Computed values

With r²SCAN, we obtain for AuHg8 (R-3m) a cell volume V (hexagonal axes, 27 atoms) of 678.5 Å³. With HSE06, we obtain for GaAl2AsSb2 (Cm) a cell volume V (Z = 2) of 323.1 Å³ and a volume per atom of 26.93 Å³. Calculations on Ba2ZrSnO6 (P4/mmm) with SevenNet-0 (machine-learned potential) yield a cell volume V of 150.4 Å³ and a number of atoms in the cell of 10. With r²SCAN, we obtain for ordered BeTe0.75Se0.25 (I-42m) a cell volume V of 339.0 Å³ and a number of atoms in the cell of 16. Calculations on AgPd3Al3 (Imm2) with r²SCAN yield a cell volume V of 211.1 Å³ and a number of atoms in the cell of 14. Calculations on ZrSnS4 (P21/m) with rVV10 yield a cell volume V (12 atoms) of 282.5 Å³. With r2SCAN+rVV10, we obtain for CsZn4SbO7 (P63mc) a cell volume V of 329.7 Å³ and a number of atoms in the cell of 26. Calculations on Ge2MoO7 (P21) with r2SCAN+rVV10 yield a cell volume V of 258.8 Å³ and a number of atoms in the cell of 20.